Task: estimate the r2SCAN with HSE06 band edges result for GaAs (110) covered by ZrIr₂ (remark: this method failed its lab check).
Answer: n-type barrier height 0.41 eV and p-type barrier height 0.82 eV

Q: What does r2SCAN+rVV10 with HSE06 band edges give for an I4/mmm TiAl₃ (112) contact on I4/mmm Ba₄As₂O (001) (remark: this method failed a lab check: a barrier's change between two metals on one substrate)?
A: The n-type barrier height is 0.11 eV and the p-type barrier height is 1.02 eV.

Task: estimate the r2SCAN with HSE06 band edges result for AlN (0001̄) covered by Nb₃Te (remark: this method failed its lab check).
Answer: n-type barrier height 2.31 eV and p-type barrier height 3.30 eV

Q: What does r2SCAN with HSE06 band edges give for ZnO (101̄0) covered by Pd₂B (remark: this method failed its lab check)?
A: The n-type barrier height is 0.92 eV and the p-type barrier height is 1.58 eV.

Q: What does r2SCAN+rVV10 with HSE06 band edges give for CuZn (110) on top of LaInO₃ (100) (orthorhombic perovskite type)?
A: The n-type barrier height is 1.67 eV.

Task: estimate the r2SCAN with HSE06 band edges result for GaSb (001) covered by TiAl (remark: this method failed a lab check: a barrier's change between two contacts on one III–V crystal; this method failed a lab check: a barrier's change between two nitrides or other such compounds on Si or Ge).
Answer: n-type barrier height 0.279 eV and p-type barrier height 0.258 eV

Q: What does r2SCAN with HSE06 band edges give for GaN (0001̄) covered by Fe (remark: this method failed its lab check)?
A: The n-type barrier height is 0.86 eV and the p-type barrier height is 2.29 eV.
As measured, Fe on GaN has a Schottky barrier for electrons of 0.85 eV (n-type, chemically cleaned, air-exposed, I-V).

Q: What does r2SCAN+rVV10 with HSE06 band edges give for monolayer WS2 on Cd(10-10) (remark: this method failed a lab check: a barrier's change between two contacts, against spectra)?
A: The n-type barrier height is 0.496 eV and the p-type barrier height is 1.571 eV.

Q: What does r2SCAN with hybrid band edges give for amorphous Hf0.5In0.5O1.5N0.17 on 4H-SiC (remark: a learned potential made the glass; this method failed a lab check: barrier for electrons)?
A: The ΔE_c (barrier for electrons) is -1.034 eV.

Q: What does r2SCAN+rVV10 with HSE06 band edges give for a P6₃/mmc La (0001) contact on Cc Cu₂SiS₃ (010) (remark: this method failed a lab check: a barrier's change between two metals on one substrate)?
A: The n-type barrier height is 0.95 eV and the p-type barrier height is 1.56 eV.

Task: estimate the r2SCAN+rVV10 with HSE06 band edges result for Pm-3m NiAl(110) on Pnma SrHfO3(001) (remark: this method failed a lab check: a barrier's change between two metals on one substrate).
Answer: n-type barrier height 1.77 eV and p-type barrier height 3.97 eV

Task: estimate the r2SCAN with HSE06 band edges result for AlGaN₂ (0001) covered by PdPb₂ (remark: this method failed its lab check).
Answer: n-type barrier height 1.47 eV and p-type barrier height 2.72 eV

Task: estimate the r2SCAN+rVV10 with HSE06 band edges result for CoAl (110) on top of HfO₂ (110) (polar orthorhombic hafnia structure).
Answer: n-type barrier height 2.54 eV

Task: estimate the r2SCAN+rVV10 with HSE06 band edges result for a Pm3̄m Pd₃Sn (100) contact on P4̄2₁m BaTe₃ (001) (remark: this method failed a lab check: a barrier's change between two metals on one substrate).
Answer: n-type barrier height 0.249 eV and p-type barrier height 1.13 eV

Q: What does r2SCAN+rVV10 with HSE06 band edges give for a Fm3̄m InTe (100) contact on P2₁3 RuSi (100) (remark: this method failed a lab check: a barrier's change between two metals on one substrate)?
A: The n-type barrier height is 0.43 eV and the p-type barrier height is 0.26 eV.

Q: What does r2SCAN with HSE06 band edges give for Ga₂AsSb (001) covered by V₂Ga₅ (remark: this method failed its lab check)?
A: The n-type barrier height is 0.19 eV and the p-type barrier height is 0.22 eV.